Gd2Zr2O5Se2 (I4/mmm)
functional: hybrid DFT (HSE06)
calculated electronic band gap: 2.72 eV

tetragonal zinc(II) fluoride
functional: r²SCAN0
calculated electronic band gap: 7.46 eV
expt.: band gap 7.0 eV

CaAlGe3 (P4/nmm)
functional: DFT (r2SCAN)
calculated electronic band gap: 0.00 eV

SeO2Cl2 (Fdd2), pressure: 8 GPa
functional: DD-RSH-CAM
calculated electronic band gap: 5.06 eV

AlVO3 (R-3)
functional: hybrid DFT (HSE06)
calculated electronic band gap: 3.02 eV

Fr4SnTe4 (P-421c)
functional: hybrid DFT (HSE06)
calculated electronic band gap: 2.30 eV

C10H19NO (P21)
functional: hybrid DFT (HSE06)
calculated electronic band gap: 6.42 eV

TaCoCuAl (F-43m)
functional: DFT (r2SCAN)
calculated electronic band gap: 0.00 eV

hexagonal InGaO3 (P63/mmc), on the r2SCAN structure
functional: PBEsol with ACBN0's U's
calculated electronic band gap: 4.51 eV
expt.: InGaO3 (β-Ga2O3 type, C2/m): band gap 3.3 eV (approximate)

Sn2PtS3Se3 (P3m1)
functional: optB88-vdW
remark: doubtful: the gap is so narrow that the bands may be crossed or inverted
calculated electronic band gap: 0.07 eV

KNpCl5 (C2/c)
functional: r²SCAN+U
calculated electronic band gap: 2.25 eV

C17H18O5 (C2)
functional: hybrid DFT (HSE06)
calculated electronic band gap: 3.69 eV

GaP3O9 (gallium metaphosphate) (P21/c)
functional: DFT (r2SCAN)
calculated electronic band gap: 6.23 eV

MoCr4 (I4/m), (101) surface, 10.6 Å film
functional: hybrid DFT (HSE06)
calculated electronic band gap: 0.00 eV

Ba2SnNbO6 (Fm-3m)
functional: N12-SX
calculated electronic band gap: 0.00 eV

Eu3RuO7 (Cmcm)
functional: hybrid DFT (HSE06)
calculated electronic band gap: 2.38 eV

Ca6Bi3O2 (I4/mmm)
functional: r²SCAN+rVV10
calculated electronic band gap: 0.00 eV

ScGaAl, (001) film, about 8 Å thick (on the ordered crystal's own axes), with In for the outermost Ga
functional: DFT (LDA)
calculated electronic band gap: 0.00 eV

C11H20PPd (P-1)
functional: hybrid DFT (HSE06)
calculated electronic band gap: 3.26 eV

Y4As3P (Cmmm)
functional: hybrid DFT (HSE06)
calculated electronic band gap: 0.00 eV

CoP3O9 (P-1)
functional: hybrid DFT (HSE06)
calculated electronic band gap: 2.71 eV

ABW-type CsFeSiO4
functional: hybrid DFT (HSE06)
calculated electronic band gap: 4.64 eV

BaSe2S (P-421m)
functional: hybrid DFT (HSE06)
calculated electronic band gap: 1.92 eV

Al6WO12 (R-3)
functional: hybrid DFT (HSE06)
calculated electronic band gap: 4.21 eV

(11-20)-oriented LaTlSSe surface (R3m), thickness t = 6.4 Å
functional: rMS-RPBEl
calculated electronic band gap: 1.64 eV

NaLiHfO3 (C2/c)
functional: hybrid DFT (HSE06)
calculated electronic band gap: 6.16 eV

LiTiRhPb (F-43m), ε_[001] = +0.5%, uniaxial
functional: DD-RSH-CAM
calculated electronic band gap: 1.23 eV

HgMg2S2Se (R3m)
functional: DFT-PBEsol
calculated electronic band gap: 0.68 eV

(010)-oriented GeSiCSn surface (Pmm2), thickness t = 5.6 Å
functional: DFT-PBEsol
calculated electronic band gap: 0.00 eV

VHfCN (P4/nmm)
functional: DFT-PBEsol
calculated electronic band gap: 0.00 eV

La5Ti4O15 (P21/c)
functional: hybrid DFT (HSE06)
calculated electronic band gap: 0.53 eV

zinc-blende AlAs (F-43m), -2% biaxial strain in the (111) plane
functional: r²SCAN+D4
calculated electronic band gap: 1.62 eV
expt.: unstrained AlAs (F-43m): band gap 2.2 eV (0 K)